compound & symmetry & theory & remark & result \\
\hline
Bi2W2O9 & Pbcn & r2SCAN with HSE06 band edges & - & p-type pinning energy E$_{pin}$(p) − E$_{VBM}$ 1.46 eV \\
Cd4ZnS5 & R3m & r2SCAN with HSE06 band edges & - & p-type pinning energy E$_{pin}$(p) − E$_{VBM}$ -0.01 eV; n-type doping limit (E$_{CBM}$ − E$_F$) -0.58 eV \\
H$_{12}$K$_2$N$_6$Sn & R$\bar{3}$ & r2SCAN with HSE06 band edges & only lower bounds & p-type pinning energy E$_{pin}$(p) − E$_{VBM}$ 2.27 eV; n-type doping limit (E$_{CBM}$ − E$_F$) -0.34 eV \\